[r²SCAN] silicon in cobalt at 700 K: grain-boundary segregation free energy ΔG_seg = -0.325 eV, E_seg,min = -0.476 eV, excess volume per solute atom = -0.064 Å3
[r²SCAN] Zn in Ag at 550 K: grain-boundary segregation free energy ΔG_seg = -0.160 eV, E_seg,min = -0.273 eV, excess volume per solute atom = -3.119 Å3
[r²SCAN] mercury in molybdenum at 650 K: grain-boundary segregation free energy ΔG_seg = -1.283 eV, E_seg,min = -1.574 eV, excess volume per solute atom = 3.710 Å3